* tetragonal YMg5 [P4/mmm]: r2SCAN volume of the unit cell 143.9 Å³, number of atoms in the cell 6
* Al2CS [P3m1]: PBE+D3(BJ) volume of the unit cell (Z = 1) 61.59 Å³
* ZnCr2O7 [I-4]: r²SCAN+U volume of the unit cell 1045 Å³, number of formula units Z 4
* Ni3Ge2 [R-3m]: PET-OMat-S (machine-learned potential) volume of the unit cell (hexagonal axes, Z = 6) 400.8 Å³